{"compound": "orthorhombic V₂Ru₅As", "space_group": "Pbam", "method": "r2SCAN meta-GGA", "field gradient Vzz (V) [×10²¹ V/m²]": -2.50, "field gradient's asymmetry (V)": 0.42, "quadrupole coupling size (V) [MHz]": 3.14, "highest NQR line (V) [MHz]": 0.660, "field gradient Vzz (As) [×10²¹ V/m²]": 8.87, "field gradient's asymmetry (As)": 0.48}
{"compound": "triclinic Ni(PF₆)₂", "space_group": "P1̄", "method": "r²SCAN+U+rVV10", "field gradient Vzz (Ni) [×10²¹ V/m²]": -0.47, "field gradient's asymmetry (Ni)": 0.96, "quadrupole coupling size (Ni) [MHz]": 1.82, "highest NQR line (Ni) [MHz]": 1.04, "field gradient Vzz (P) [×10²¹ V/m²]": 1.39, "field gradient's asymmetry (P)": 0.16}
{"compound": "tetragonal CuAl₅Se₈", "space_group": "P4̄2m", "method": "r2SCAN meta-GGA", "field gradient Vzz (Cu) [×10²¹ V/m²]": -1.80, "field gradient's asymmetry (Cu)": 0.00, "quadrupole coupling size (Cu) [MHz]": 9.59, "highest NQR line (Cu) [MHz]": 4.79}
{"compound": "tetragonal Rh₂SbO₆", "space_group": "P4₂/mnm", "method": "r2SCAN meta-GGA", "field gradient Vzz (Rh) [×10²¹ V/m²]": -2.38, "field gradient's asymmetry (Rh)": 0.80, "field gradient Vzz (Sb) [×10²¹ V/m²]": 7.51, "field gradient's asymmetry (Sb)": 0.24, "quadrupole coupling size (Sb) [MHz]": 98.6, "highest NQR line (Sb) [MHz]": 29.2}
{"compound": "TlCuZn2Br6", "space_group": "C2/c", "method": "r²SCAN+rVV10", "field gradient Vzz (Zn) [×10²¹ V/m²]": 3.92, "field gradient's asymmetry (Zn)": 0.71, "quadrupole coupling size (Zn) [MHz]": 11.6, "highest NQR line (Zn) [MHz]": 3.21}
{"compound": "monoclinic SrAg₂F₆", "space_group": "P2₁/m", "method": "r2SCAN meta-GGA", "field gradient Vzz (Ag) [×10²¹ V/m²]": -16.1, "field gradient's asymmetry (Ag)": 0.60, "field gradient Vzz (Sr) [×10²¹ V/m²]": 1.29, "field gradient's asymmetry (Sr)": 0.60, "quadrupole coupling size (Sr) [MHz]": 9.50, "highest NQR line (Sr) [MHz]": 1.54}
{"compound": "tetragonal LaMgCuSn₂", "space_group": "I4̄m2", "method": "r2SCAN meta-GGA", "field gradient Vzz (Sn) [×10²¹ V/m²]": 15.1, "field gradient's asymmetry (Sn)": 0.59}
{"compound": "3R-Nb₂CS₂", "method": "r²SCAN+rVV10", "field gradient Vzz (S) [×10²¹ V/m²]": -2.51, "field gradient's asymmetry (S)": 0.00, "quadrupole coupling size (S) [MHz]": 4.20, "highest NQR line (S) [MHz]": 2.10}
{"compound": "Ba2SnS3F2", "space_group": "Pnma", "method": "r2SCAN meta-GGA", "field gradient Vzz (Ba) [×10²¹ V/m²]": 3.16, "field gradient's asymmetry (Ba)": 0.11, "quadrupole coupling size (Ba) [MHz]": 18.0, "highest NQR line (Ba) [MHz]": 9.03, "field gradient Vzz (Sn) [×10²¹ V/m²]": -17.2, "field gradient's asymmetry (Sn)": 0.14}
{"compound": "tetragonal YPt₇Bi₂P₂", "space_group": "I4/mmm", "method": "r2SCAN meta-GGA", "field gradient Vzz (P) [×10²¹ V/m²]": -3.21, "field gradient's asymmetry (P)": 0.00}
{"compound": "hexagonal Hf₄InAlN₂", "space_group": "P6̄m2", "method": "r2SCAN meta-GGA", "field gradient Vzz (In) [×10²¹ V/m²]": -21.6, "field gradient's asymmetry (In)": 0.00, "quadrupole coupling size (In) [MHz]": 403, "highest NQR line (In) [MHz]": 67.2, "field gradient Vzz (Al) [×10²¹ V/m²]": -4.54, "field gradient's asymmetry (Al)": 0.00}
{"compound": "tetragonal NiNb₂O₆", "space_group": "P4₂/mnm", "method": "r²SCAN+U", "field gradient Vzz (Ni) [×10²¹ V/m²]": -0.70, "field gradient's asymmetry (Ni)": 0.96, "quadrupole coupling size (Ni) [MHz]": 2.74, "highest NQR line (Ni) [MHz]": 1.57, "field gradient Vzz (Nb) [×10²¹ V/m²]": 2.94, "field gradient's asymmetry (Nb)": 0.89}
{"compound": "LiCaAlSi2", "space_group": "I-4m2", "method": "r2SCAN meta-GGA", "field gradient Vzz (Li) [×10²¹ V/m²]": -0.08, "field gradient's asymmetry (Li)": 0.00, "quadrupole coupling size (Li) [MHz]": 0.080, "highest NQR line (Li) [MHz]": 0.040, "field gradient Vzz (Ca) [×10²¹ V/m²]": 1.12, "field gradient's asymmetry (Ca)": 0.00}
{"compound": "tetragonal RhCuZn₂", "space_group": "I4/mmm", "method": "r2SCAN meta-GGA", "field gradient Vzz (Zn) [×10²¹ V/m²]": -1.84, "field gradient's asymmetry (Zn)": 0.00, "quadrupole coupling size (Zn) [MHz]": 5.44, "highest NQR line (Zn) [MHz]": 1.63}
{"compound": "SrPdPtAl5", "space_group": "Imm2", "method": "r2SCAN meta-GGA", "field gradient Vzz (Sr) [×10²¹ V/m²]": 7.30, "field gradient's asymmetry (Sr)": 0.21, "quadrupole coupling size (Sr) [MHz]": 53.8, "highest NQR line (Sr) [MHz]": 8.94, "field gradient Vzz (Pd) [×10²¹ V/m²]": -0.58}
{"compound": "triclinic Cu₃Au₇Al₂", "space_group": "P1̄", "method": "r2SCAN meta-GGA", "field gradient Vzz (Al) [×10²¹ V/m²]": -1.93, "field gradient's asymmetry (Al)": 0.74, "quadrupole coupling size (Al) [MHz]": 6.85, "highest NQR line (Al) [MHz]": 1.89}
{"compound": "orthorhombic CaAu₁₀Ga₂", "space_group": "Fmmm", "method": "r2SCAN meta-GGA", "field gradient Vzz (Ca) [×10²¹ V/m²]": 2.22, "field gradient's asymmetry (Ca)": 0.19, "quadrupole coupling size (Ca) [MHz]": 2.19, "highest NQR line (Ca) [MHz]": 0.468, "field gradient Vzz (Ga) [×10²¹ V/m²]": 2.82, "field gradient's asymmetry (Ga)": 0.29}
{"compound": "hexagonal RaAl(BO₃)F₂", "space_group": "P6̄2c", "method": "r2SCAN meta-GGA", "field gradient Vzz (Ra) [×10²¹ V/m²]": -1.14, "field gradient's asymmetry (Ra)": 0.00, "field gradient Vzz (Al) [×10²¹ V/m²]": 1.65, "field gradient's asymmetry (Al)": 0.00, "quadrupole coupling size (Al) [MHz]": 5.84, "highest NQR line (Al) [MHz]": 1.75}
{"compound": "hexagonal Pd₆Cu₂Ag", "space_group": "P6̄m2", "method": "r2SCAN meta-GGA", "field gradient Vzz (Cu) [×10²¹ V/m²]": -1.02, "field gradient's asymmetry (Cu)": 0.00, "quadrupole coupling size (Cu) [MHz]": 5.45, "highest NQR line (Cu) [MHz]": 2.72, "field gradient Vzz (Ag) [×10²¹ V/m²]": -1.81, "field gradient's asymmetry (Ag)": 0.00}
{"compound": "orthorhombic Zr₄TiAl₃", "space_group": "Pmma", "method": "r2SCAN meta-GGA", "field gradient Vzz (Ti) [×10²¹ V/m²]": -0.52, "field gradient's asymmetry (Ti)": 0.36, "quadrupole coupling size (Ti) [MHz]": 3.09, "highest NQR line (Ti) [MHz]": 0.653}
{"compound": "cubic Cs₂RhBr₆", "space_group": "Fm3̄m", "method": "r²SCAN+rVV10", "field gradient Vzz (Cs) [×10²¹ V/m²]": 1.33, "field gradient's asymmetry (Cs)": 0.00, "quadrupole coupling size (Cs) [MHz]": 0.110, "highest NQR line (Cs) [MHz]": 0.024, "field gradient Vzz (Rh) [×10²¹ V/m²]": 15.5, "field gradient's asymmetry (Rh)": 0.00}
{"compound": "rhombohedral K₂ZrTe₃O₁₂", "space_group": "R3̄m", "method": "r2SCAN meta-GGA", "field gradient Vzz (K) [×10²¹ V/m²]": -0.23, "field gradient's asymmetry (K)": 0.00, "quadrupole coupling size (K) [MHz]": 0.328, "highest NQR line (K) [MHz]": 0.164, "field gradient Vzz (Zr) [×10²¹ V/m²]": -4.10, "field gradient's asymmetry (Zr)": 0.00}
{"compound": "rhombohedral AgZr₄S₈", "space_group": "R3̄m", "method": "r2SCAN meta-GGA", "field gradient Vzz (Ag) [×10²¹ V/m²]": -1.87, "field gradient's asymmetry (Ag)": 0.00}
{"compound": "LaY3Al4", "space_group": "P4/mmm", "method": "r2SCAN meta-GGA", "field gradient Vzz (La) [×10²¹ V/m²]": -1.60, "field gradient's asymmetry (La)": 0.00, "quadrupole coupling size (La) [MHz]": 7.95, "highest NQR line (La) [MHz]": 1.70, "field gradient Vzz (Al) [×10²¹ V/m²]": 0.12, "field gradient's asymmetry (Al)": 0.55}
{"compound": "monoclinic LaGeO₃Cl", "space_group": "C2/m", "method": "r2SCAN meta-GGA", "field gradient Vzz (La) [×10²¹ V/m²]": -13.2, "field gradient's asymmetry (La)": 0.35, "quadrupole coupling size (La) [MHz]": 65.9, "highest NQR line (La) [MHz]": 13.9, "field gradient Vzz (Ge) [×10²¹ V/m²]": 13.0, "field gradient's asymmetry (Ge)": 0.22}
{"compound": "Sc2Rh4ZnIn", "space_group": "P4/mmm", "method": "r2SCAN meta-GGA", "field gradient Vzz (Rh) [×10²¹ V/m²]": -1.03, "field gradient's asymmetry (Rh)": 0.93, "field gradient Vzz (In) [×10²¹ V/m²]": 0.24, "field gradient's asymmetry (In)": 0.00, "quadrupole coupling size (In) [MHz]": 4.53, "highest NQR line (In) [MHz]": 0.754}
{"compound": "tetragonal La₂Au₄ZnAl₃", "space_group": "P4̄m2", "method": "r2SCAN meta-GGA", "field gradient Vzz (La) [×10²¹ V/m²]": 5.71, "field gradient's asymmetry (La)": 0.21, "quadrupole coupling size (La) [MHz]": 28.5, "highest NQR line (La) [MHz]": 6.07, "field gradient Vzz (Zn) [×10²¹ V/m²]": 0.92, "field gradient's asymmetry (Zn)": 0.00}
{"compound": "monoclinic ordered FeSb₀.₅As₁.₅", "space_group": "Pm", "method": "r2SCAN meta-GGA", "field gradient Vzz (Sb) [×10²¹ V/m²]": -27.9, "field gradient's asymmetry (Sb)": 0.25, "quadrupole coupling size (Sb) [MHz]": 366, "highest NQR line (Sb) [MHz]": 109}
{"compound": "orthorhombic Bi₃CrO₇", "space_group": "C222₁", "method": "r²SCAN+U", "field gradient Vzz (Cr) [×10²¹ V/m²]": 1.44, "field gradient's asymmetry (Cr)": 0.41, "quadrupole coupling size (Cr) [MHz]": 5.24, "highest NQR line (Cr) [MHz]": 2.69}
{"compound": "orthorhombic YGaAl", "space_group": "Pnma", "method": "r2SCAN meta-GGA", "field gradient Vzz (Al) [×10²¹ V/m²]": 1.45, "field gradient's asymmetry (Al)": 0.28, "quadrupole coupling size (Al) [MHz]": 5.13, "highest NQR line (Al) [MHz]": 1.52}
{"compound": "trigonal CaAgGa₂Al₂", "space_group": "P3̄m1", "method": "r2SCAN meta-GGA", "field gradient Vzz (Ga) [×10²¹ V/m²]": 9.45, "field gradient's asymmetry (Ga)": 0.00, "quadrupole coupling size (Ga) [MHz]": 39.1, "highest NQR line (Ga) [MHz]": 19.5, "field gradient Vzz (Al) [×10²¹ V/m²]": 2.22, "field gradient's asymmetry (Al)": 0.00}
{"compound": "trigonal KPa(PO₄)₂", "space_group": "P3̄", "method": "r2SCAN meta-GGA", "field gradient Vzz (P) [×10²¹ V/m²]": -5.91, "field gradient's asymmetry (P)": 0.00}